DFT results

## Hf2RuZn (P4/mmm)
DFT-LDA results
conventional cell volume: 65.82 Å³
number of formula units Z: 1

## Sr4YPt4 (C2/m)
PET-OMAD-S (machine-learned potential) results
remark: doubtful: it relaxed to a cell whose proportions differ from the given one's by over 8%
unit cell volume: 474.4 Å³
number of formula units Z: 2

## ZrAu3 (Pmmn)
r2SCAN meta-GGA results
cell volume: 146.2 Å³
number of formula units Z: 2

## Li2InGaSe2Te2 (C2)
r2SCAN meta-GGA results
unit cell volume (16 atoms): 449.2 Å³

## Ti3SnO8 (Immm)
r2SCAN meta-GGA results
cell volume V (24 atoms): 260.2 Å³

## K2MnBr6 (I4/m)
r2SCAN meta-GGA results
cell volume (Z = 2): 545.8 Å³

## LaRuNiP2 (I-4m2)
HSE06 hybrid DFT results
volume of the unit cell: 166.9 Å³
number of atoms in the cell: 10
volume per atom: 16.69 Å³

## TiCu4Al3 (P4/mmm)
PET-OMat-S (machine-learned potential) results
remark: doubtful: it relaxed to a cell whose proportions differ from the given one's by over 8%
cell volume V: 109.0 Å³
number of atoms in the cell: 8
volume per atom: 13.63 Å³

## TaTi2NbSi8 (Amm2)
DFT (PBEsol) results
unit cell volume: 341.8 Å³
number of atoms in the cell: 24

## MgAg2GeO4 (I-4)
DFT-LDA results
volume of the unit cell (16 atoms): 210.3 Å³

## In4BSc3N8 (P3m1)
PET-OMat-S (machine-learned potential) results
conventional cell volume: 230.2 Å³
number of atoms in the cell: 16

## VTi3 (Fm-3m)
DFT-LDA results
unit cell volume (16 atoms): 238.1 Å³
volume per atom: 14.88 Å³

## YNbO4 (P4/nbm)
SevenNet-0 (machine-learned potential) results
unit cell volume (Z = 2): 151.4 Å³

## VO2 (Pbcn)
r2SCAN meta-GGA results
conventional cell volume: 116.3 Å³
number of atoms in the cell: 12

## Mg2Cd2SSe3 (P3m1)
r2SCAN meta-GGA results
unit-cell volume: 213.2 Å³
number of formula units Z: 1

## YFeInGaN4 (P1)
r2SCAN meta-GGA results
volume of the unit cell: 1053 Å³
number of formula units Z: 10

## BNH5Br (Cmc2_1)
rev-vdW-DF2 results
unit cell volume (Z = 4): 342.6 Å³

## elpasolite Cs2AgInCl6
DFT (PBEsol) results
volume of the conventional unit cell (40 atoms): 1119 Å³
volume per atom: 27.98 Å³

## Cr3Si-type V3Ge
BLYP results
unit cell volume (Z = 2): 112.1 Å³

## Hf2AuC (P4/nmm)
r2SCAN meta-GGA results
unit cell volume (8 atoms): 128.4 Å³

## PtTeCl2 (P2_1/m)
r2SCAN+rVV10+SOC results
unit cell volume (Z = 2): 202.0 Å³
volume per atom: 25.25 Å³

## ZrTiMn4 (F-43m)
r2SCAN meta-GGA results
remark: doubtful
unit cell volume (24 atoms): 335.4 Å³

## CdAl2Se4 (I-42m)
HSE06+D3 results
cell volume (Z = 2): 341.5 Å³

## Ti2Nb3Te4 (C2/m)
r2SCAN meta-GGA results
volume of the unit cell (Z = 2): 394.4 Å³

## LaCuTe2 (P2_1/c)
r2SCAN meta-GGA results
conventional cell volume (Z = 4): 453.4 Å³
volume per atom: 28.34 Å³

## TiSb3(PO4)6 (R3)
r2SCAN+U results
unit cell volume (hexagonal axes): 1374 Å³
number of atoms in the cell: 102

## Cu (Fm-3m)
PBE+D3(BJ) results
cell volume V (4 atoms): 45.48 Å³
volume per atom: 11.37 Å³

## Ti5Cu4Al (P4/mmm)
r2SCAN meta-GGA results
volume of the unit cell: 144.8 Å³
number of formula units Z: 1

## CuAu7(SeO3)8 (P1)
optB86b-vdW results
volume of the unit cell: 615.2 Å³
number of formula units Z: 1
volume per atom: 15.38 Å³

## Cu3Se2 (R32)
HSEsol results
unit cell volume (hexagonal axes): 245.6 Å³
number of atoms in the cell: 15

## LuRhPtAu (Pmmm)
SCAN+rVV10 results
unit-cell volume (Z = 1): 65.21 Å³

## KSmP2S6 (P2_1)
r2SCAN meta-GGA results
volume of the unit cell (Z = 2): 488.8 Å³